We ran DFT-r2SCAN on TaZn$_{3}$Y$_{3}$Ba$_{5}$O$_{15}$ in #186 and found that its density is 6.48 g/cm³ and its cohesive energy is 5.82 eV/atom.